{"compound": "CdCaRb2F6", "space_group": "P4/mbm", "method": "r2SCAN meta-GGA", "magnetic moment [μB per formula unit]": 0.00}
{"compound": "Mn3Sb(PO4)6", "space_group": "R3", "method": "r2SCAN+U", "net magnetic moment [μB per formula unit]": 2.00}
{"compound": "Pd2Ba5Sb", "space_group": "I4/mcm", "method": "r2SCAN meta-GGA", "net magnetic moment [μB/formula unit]": 0.41}
{"compound": "LiGe2O3(OH)3", "space_group": "Cm", "method": "r2SCAN+rVV10", "M_tot per f.u. [μB]": 0.00}
{"compound": "Tc2CoCdO6", "space_group": "R3", "method": "r2SCAN+U", "net magnetic moment [μB per formula unit]": 3.0}
{"compound": "Ho6OsO12", "space_group": "R-3", "method": "r2SCAN+rVV10", "remark": "4f moments left out; the magnetic order is undecided", "magnetic moment [μB/formula unit]": 2.00}
{"compound": "ZnBaOSe", "space_group": "P63mc", "method": "r2SCAN meta-GGA", "M_tot per f.u. [μB]": 0.00}
{"compound": "Si2H2S3", "space_group": "P-421c", "method": "HSE06+D3", "total spin moment per formula unit [μB]": 0.00}
{"compound": "Pd6RhCr", "space_group": "P4/mmm", "method": "DFT (PBEsol)", "remark": "doubtful", "magnetic moment [μB per formula unit]": 0.00}
{"compound": "Fe7W", "space_group": "Im-3m", "method": "DFT-LDA", "remark": "another spin order may be lower", "net moment per formula unit [μB]": 13.37}
{"compound": "CaTlCsO3", "space_group": "Cmcm", "method": "r2SCAN0", "magnetic moment [μB per formula unit]": 0.00}
{"compound": "MgSc5Nb6O24", "space_group": "P1", "method": "r2SCAN meta-GGA", "net moment per formula unit [μB]": 0.00}
{"compound": "InCe2KBr8", "space_group": "P2/m", "method": "r2SCAN+U", "net magnetic moment [μB per formula unit]": 0.00}
{"compound": "Au4Sr2Na", "space_group": "R-3m", "method": "r2SCAN meta-GGA", "magnetic moment [μB per formula unit]": 0.00}
{"compound": "Ta2In2SrBa3O12", "space_group": "Pn-3m", "method": "r2SCAN meta-GGA", "M_tot per f.u. [μB]": 0.00}
{"compound": "GaZnPtYb", "space_group": "Pnma", "method": "r2SCAN meta-GGA", "total spin moment per formula unit [μB]": 0.00}
{"compound": "Cr2PtRb2Te4", "space_group": "Fmmm", "method": "r2SCAN+rVV10", "total spin moment per formula unit [μB]": 0.00}
{"compound": "hexagonal Ni2P", "method": "r2SCAN0", "magnetic moment [μB/formula unit]": 0.0}
{"compound": "Ta4Ni2S7O5", "space_group": "Amm2", "method": "HSE06 hybrid DFT", "remark": "another spin order may be lower", "total magnetic moment [μB/formula unit]": 2.00}
{"compound": "ZrHf2FeN5", "space_group": "Cmc21", "method": "r2SCAN meta-GGA", "net moment per formula unit [μB]": 0.00}
{"compound": "EuK2GeSe5", "space_group": "P21/c", "method": "r2SCANh", "magnetic moment per formula unit [μB]": 7.00}
{"compound": "Cr4Si3", "space_group": "P-1", "method": "r2SCAN meta-GGA", "remark": "the magnetic order is undecided", "total magnetic moment [μB per formula unit]": 1.19}
{"compound": "In3Ni2Co2Hf", "space_group": "P-4m2", "method": "r2SCAN meta-GGA", "remark": "another spin order may be lower", "total spin moment [μB/formula unit]": 3.21}
{"compound": "VN2F4", "space_group": "P-1", "method": "DFT-LDA", "remark": "another spin order may be lower", "M_tot per f.u. [μB]": 1.00}